{"formula": "CsAgPb2Br6", "sg": "R3, #146", "xc": "r2SCAN+rVV10", "energy above hull [meV/atom]": 81, "cohesive energy [eV/atom]": 2.99, "density [g/cm³]": 5.26, "formation energy with spin-orbit coupling [eV/atom]": -1.026}
{"formula": "PtSnS4", "sg": "C2/m, #12", "xc": "r2SCAN+rVV10", "energy above hull [meV/atom]": 3, "cohesive energy [eV/atom]": 4.15, "density [g/cm³]": 5.84, "formation energy with spin-orbit coupling [eV/atom]": -0.502}
{"formula": "TlTaOBr4", "sg": "C2, #5", "xc": "r2SCAN+rVV10", "energy above hull [meV/atom]": 0.0, "cohesive energy [eV/atom]": 4.25, "density [g/cm³]": 6.38, "formation energy with spin-orbit coupling [eV/atom]": -1.445}
{"formula": "K3SbO4", "sg": "P2/c, #13", "xc": "r2SCAN", "energy above hull [meV/atom]": 37, "cohesive energy [eV/atom]": 3.76, "density [g/cm³]": 3.88, "formation energy with spin-orbit coupling [eV/atom]": -1.699}
{"formula": "zircon-type EuVO4", "xc": "r2SCAN", "energy above hull [meV/atom]": 0.0, "cohesive energy [eV/atom]": 6.02, "density [g/cm³]": 5.31}
{"formula": "Cs3Br2F", "sg": "Cmcm, #63", "xc": "r2SCAN+rVV10", "energy above hull [meV/atom]": 49, "cohesive energy [eV/atom]": 3.33, "density [g/cm³]": 4.12}
{"formula": "AgC4NH3I", "sg": "P-1, #2", "xc": "r2SCAN+rVV10", "energy above hull [meV/atom]": 202, "cohesive energy [eV/atom]": 4.76, "density [g/cm³]": 3.53, "formation energy with spin-orbit coupling [eV/atom]": -0.034}
{"formula": "YAgF4", "sg": "I41/amd, #141", "xc": "r2SCAN", "energy above hull [meV/atom]": 50, "cohesive energy [eV/atom]": 5.09, "density [g/cm³]": 5.35}
{"formula": "C7H13BF3N", "sg": "P21/m", "xc": "r2SCAN+rVV10", "energy above hull [meV/atom]": 90, "cohesive energy [eV/atom]": 4.56, "density [g/cm³]": 1.56}
{"formula": "FeU3(PO4)6", "sg": "R3, #146", "xc": "r2SCAN+U", "energy above hull [meV/atom]": 0.0, "density [g/cm³]": 4.07}
{"formula": "MoO2Cl2·H2O", "sg": "Pmn21, #31", "xc": "r2SCAN+rVV10", "energy above hull [meV/atom]": 0.0, "cohesive energy [eV/atom]": 4.18, "density [g/cm³]": 3.00}
{"formula": "GaSiO3", "sg": "P-31m", "xc": "r2SCAN", "energy above hull [meV/atom]": 59, "cohesive energy [eV/atom]": 5.67, "density [g/cm³]": 4.24}